1. orthorhombic BaLaAlO4 (space group P212121), He_i center: r2SCAN He binding energy (one added atom) -1.13 eV, relaxation volume of one He interstitial 5.9 Å^3, He-induced change in net cell magnetic moment (one atom added) 0.00 μB
2. half-Heusler lithium zinc nitride, -1% uniaxial strain along [111]: PBEsol strain energy Es 0.637 meV/atom, uniaxial normal stress (compression negative) -1.987 GPa
3. orthorhombic K2UBr5 (space group Pnma): r2SCAN+U electric field gradient Vzz at K 0.72 ×10²¹ V/m², EFG asymmetry (K) 0.87, absolute value of eQV_zz/h at the potassium nucleus 1.05 MHz, K NQR frequency ν_NQR (highest line) 0.587 MHz
4. GeNb2O6 (space group Cc): r2SCAN (remark: signs depend on the cell's orientation) 13 component of the linear electro-optic tensor r 7.62 pm/V, 53 component of the linear electro-optic tensor r 7.38 pm/V, 11 component of the linear electro-optic tensor r 6.23 pm/V, 51 component of the linear electro-optic tensor r 5.56 pm/V, 62 component of the linear electro-optic tensor r 3.52 pm/V, 42 component of the linear electro-optic tensor r 2.29 pm/V
5. orthorhombic TmRuGe (space group Pnma): r2SCAN elastic stiffness constant C11 213 GPa, elastic stiffness constant C12 88.4 GPa, elastic stiffness constant C13 91.0 GPa, elastic stiffness constant C22 214 GPa, elastic stiffness constant C23 138 GPa, elastic stiffness constant C33 204 GPa
6. hexagonal ZnWN2 (space group P63/mmc), holes in the valence band: r2SCAN + SOC (remark: The undoped crystal's own electrons and holes change the coefficient by 10 μV/K or more up to 10¹⁸ per cm³ at 600 K and up to 10¹⁹ at 900 K, and the second set's often at heavier doping and lower temperature too. Those values, of which some even have their sign reversed, hang on the gap, and on giving electrons and holes the same relaxation time. r2SCAN usually makes a gap too narrow. HSE06 gives these bands a gap of 0.95 eV) Seebeck coefficient α for a doping density of 1e+18/cm³ at 900 K -80 uV/K, Seebeck coefficient α for a doping density of 1e+19/cm³ at 900 K 153 uV/K, Seebeck coefficient α for a doping density of 1e+20/cm³ at 900 K 198 uV/K, Seebeck coefficient α for a doping density of 1e+21/cm³ at 900 K 61 uV/K
7. cubic Sr10Al2ClF25 (space group Fd-3m): r2SCAN bulk elastic modulus 75 GPa
8. trigonal Al2BAs3 (space group P3m1), +3% biaxial strain in the (0001) plane, other dimensions held: r2SCAN ⟨dNN⟩ 2.308 Å, shortest As–X distance (X in the first shell) 2.088 Å, longest As bond length in the first coordination shell 2.484 Å
9. delafossite PdRhO2(10-11) surface, terminated by a half-occupied layer of Rh, with O beneath: r2SCAN vertical relaxation of surface rhodium (negative towards the centre of the slab) -0.33 Å
10. Ta2Se (space group P4/nmm), -1.6% uniaxial strain along [110]: r2SCAN+D3(BJ) softest optical mode frequency at q = 0 (negative if unstable) 41.46 cm-1
11. orthorhombic SrMn2S4 (space group Fdd2), at 300 K: r2SCAN cubic anharmonic force as a percentage of the harmonic force at classical thermal displacements 21, % of heat-carrying phonon scattering from 4ph processes 8, coherence contribution to lattice thermal conductivity in percent 8
12. cubic Nb2MoPt (space group Fm-3m): WC DOS near EF (about ±0.2 eV) 1.250 states/eV per atom, mean magnitude of the group velocity on the Fermi surface 3.395 10⁵ m/s